Simulation summary

Formula  Space group  System  Functional  Remark  Result
K₂NaGeOF₅  I4mm  (110) plane strained biaxially by +2.25%, remaining dimensions unchanged  GW (G0W0 from r2SCAN)  -  calculated band gap 7.15 eV
Ca₃RhCu  P2₁/m  -  PET-OMAD-S (machine-learned potential)  -  lowest optical phonon frequency at Γ (imaginary shown as negative) 59.87 1/cm
CsScThSe₅  Cmcm  -  r2SCAN+rVV10  -  nearest-neighbour spacing d(Se–Se) 2.39 angstrom; Sc–Se nearest-neighbor distance 2.70 angstrom; Th–Se nearest-neighbor distance 2.96 angstrom; Cs–Se nearest-neighbor distance 3.59 angstrom
Ba₆Mg₇H₂₆  Immm  -  r2SCAN shifted to the HSE06 gap  -  RI (long-wavelength limit) 1.97; high-frequency dielectric constant 3.89; refractive index at 589 nm 2.04; birefringence Δn at long wavelengths 0.014; birefringence at 589 nm 0.015; Abbe number V_d 20
Ni₆AgAl  P4/mmm  -  r2SCAN  -  plasma frequency 5.01 eV; v_F,rms 3.95 ×10⁵ m/s; ρλ 9.50 ×10⁻¹⁶ Ω m²; smallest principal plasma frequency 4.84 eV; maximum plasma energy ħω_p 5.09 eV; electrical resistivity times electron mean free path (ρ·λ) for transport along the best axis 9.31 ×10⁻¹⁶ Ω m²
Zr₅PdBi₃  P6₃/mcm  -  r2SCAN  -  elastic constant C11 193 GPa; elastic constant C12 84.7 GPa; elastic constant C13 60.7 GPa; elastic constant C33 210 GPa; elastic constant C44 42.3 GPa
NiAl₂  P6̄2m  -  PBEsol  -  formation energy per atom -0.45 eV per atom
SiSb₂Te₄  R3m  ordered R3m structure with 10% unlike-atom pairs  rev-vdW-DF2  -  volume 29.9 Å³ per atom
AgCrF₄  Cmmm  -  r2SCAN+U  -  N_V (300 K) 3.2e+20 per cm³; E(VB) − E(VB−1) in the spin channel of the valence-band maximum 0.48 eV; absolute VBM↑–VBM↓ separation 0.24 eV
Rb2GeTeO6  R3  (0001) surface  r2SCAN+rVV10  -  E_vac − E_CBM (semilocal DFT) -0.16 eV; surface semi-local DFT ionization potential (IP) 3.37 eV
melt-quenched amorphous Ge₃₁S₃₈Te₃₁  -  -  r2SCAN  a learned potential made the glass  zero-frequency dielectric constant 13.906
Ca₂ZrSnN₄  P2/m  -  r2SCAN  without LO-TO splitting  highest phonon wavenumber at q = 0 (without LO–TO splitting) 623 1/cm
Cr₅SiB₂(102) surface  I4/mcm  -  r2SCAN  -  surface formation energy 2.55 J/m2
Li₂MnTiSe₄  P2/m  -  HSE06  -  calculated band gap in one spin channel 0.87 eV
Ba₂Pt₆GaAs  R3̄m  -  r2SCAN  -  volume-normalized absorption cross section of a small nanosphere in water (400–700 nm) 16 μm²/μm³; volume-normalized absorption cross section of a small nanosphere in water (700–1350 nm) 5.7 μm²/μm³
Y₄MnS₇  Cm  -  r2SCAN  -  compression modulus 77 GPa